Simulation summary

HSE06 gives Li2NaAuO [P4/mmm] a conventional cell volume (Z = 1) of 73.63 Å³. r2SCAN gives LaPtGe2 [Immm] a conventional cell volume (32 atoms) of 668.2 Å³. r2SCAN gives Pt₄Ag [I4/m] a conventional cell volume of 156.1 Å³ and a number of formula units Z of 2. PET-OMAD-S (machine-learned potential) gives ScPtAs [F-43m] a conventional cell volume of 226.8 Å³, a number of atoms in the cell of 12 and a volume per atom of 18.90 Å³. LDA gives WZrSTe₃ [P3m1] a conventional cell volume of 139.9 Å³ and a number of formula units Z of 1. r2SCAN gives ZrPtIn [P-62c] a conventional cell volume of 351.0 Å³ and a number of atoms in the cell of 18. PET-OMAD-S (machine-learned potential) gives TiCo₂Al₂ [I4mm] a conventional cell volume of 124.4 Å³, a number of atoms in the cell of 10 and a volume per atom of 12.44 Å³. r2SCAN gives Zr3Au3Cu2 [P-62m] a conventional cell volume of 143.9 Å³ and a number of formula units Z of 1. PBEsol gives VZrInAl [P4mm] a conventional cell volume of 70.42 Å³ and a number of atoms in the cell of 4. r2SCAN predicts that Zn2OF2 [Ibam] has a conventional cell volume (20 atoms) of 235.6 Å³. PBEsol predicts that Zr2Sn2S7Se [Cm] has a conventional cell volume of 561.4 Å³ and a number of atoms in the cell of 24. r2SCAN gives CuHfNS [R-3m] a conventional cell volume (hexagonal axes, 24 atoms) of 334.3 Å³ and a volume per atom of 13.93 Å³.